Computed values

monoclinic RuAsTe (space group P21/c, #14); r²SCAN+SOC (remark: The undoped crystal's own electrons and holes change the coefficient by 10 μV/K or more up to 10¹⁹ per cm³ at 900 K, and the second set's often at heavier doping and lower temperature too. Those values hang on the gap, and on giving electrons and holes the same relaxation time. r2SCAN usually makes a gap too narrow. HSE06 gives these bands a gap of 1.60 eV); electrical conductivity per relaxation time σ/τ of the undoped material at 600 K: 0.00034 ×10¹⁸ per Ω m s; electrical conductivity per relaxation time σ/τ of the undoped material at 900 K: 0.022 ×10¹⁸ per Ω m s